Calculated properties

Task: estimate the PBEsol result for Lu$_2$RuFeSi$_2$ (space group P$\bar{4}$m2, No. 115).
Answer: cell volume V 102.6 Å³, number of atoms in the cell 6 and volume per atom 17.10 Å³

Task: estimate the r²SCAN result for YNi$_4$PdP$_3$ (space group Cmcm, No. 63).
Answer: volume of the unit cell 493.2 Å³, number of formula units Z 4 and volume per atom 13.70 Å³

Q: What does r2SCAN+rVV10 give for CaAg$_2$Al$_3$ (space group P6/mmm, No. 191)?
A: The cell volume V (Z = 1) is 113.9 Å³ and the volume per atom is 18.98 Å³.

Q: What does MACE-MPA-0 (machine-learned potential) give for indium bismuthide (InBi) (space group P4/nmm, No. 129)?
A: The unit cell volume (4 atoms) is 127.2 Å³ and the volume per atom is 31.80 Å³.

Q: What does r2SCAN+rVV10 give for AgIn2Te4 (space group I-4)?
A: The unit cell volume (Z = 2) is 468.2 Å³.

Task: estimate the r2SCAN+D3(BJ) result for SbAsSSe$_2$ (space group Cm, No. 8).
Answer: conventional cell volume 741.0 Å³ and number of formula units Z 6

Q: What does r²SCAN give for Ag$_2$Au$_6$Ge (space group Cmmm, No. 65)?
A: The cell volume V (Z = 2) is 322.2 Å³ and the volume per atom is 17.90 Å³.

Task: estimate the r2SCAN+rVV10 result for LaAg$_3$Cl$_6$ (space group R$\bar{3}$, No. 148).
Answer: unit cell volume (hexagonal axes, 30 atoms) 782.4 Å³

Task: estimate the HSE06 result for CaCo$_2$As$_2$ (space group P$\bar{3}$m1, No. 164).
Answer: unit cell volume 86.16 Å³, number of atoms in the cell 5 and volume per atom 17.23 Å³

Task: estimate the r2SCAN+U result for Ca$_2$Mn(BO$_3$)$_2$ (space group P$\bar{1}$, No. 2).
Answer: unit cell volume (Z = 1) 118.9 Å³ and volume per atom 10.81 Å³

Task: estimate the r2SCAN+rVV10 result for Mg$_4$ZnSe$_5$ (space group R3m, No. 160).
Answer: volume of the unit cell (hexagonal axes) 758.7 Å³, number of formula units Z 3 and volume per atom 25.29 Å³

Q: What does MACE-MPA-0 (machine-learned potential) give for ScLu$_2$AlO$_6$ (space group C2/m, No. 12)?
A: The conventional cell volume is 225.8 Å³ and the number of formula units Z is 2.

Q: What does r²SCAN give for Mn$_2$AuGe (space group P4/mmm, No. 123)?
A: The unit cell volume is 64.36 Å³ and the number of atoms in the cell is 4.

Q: What does r2SCANh give for CdAsP (space group Pna21)?
A: The conventional cell volume is 301.8 Å³, the number of atoms in the cell is 12 and the volume per atom is 25.15 Å³.

Q: What does r²SCAN give for Hf$_3$Co$_2$Si$_3$ (space group Cmcm, No. 63)?
A: The volume of the conventional unit cell (32 atoms) is 478.4 Å³.

Q: What does HSE06 give for KInSbH (space group R3m, No. 160)?
A: The unit cell volume (hexagonal axes) is 353.3 Å³ and the number of formula units Z is 3.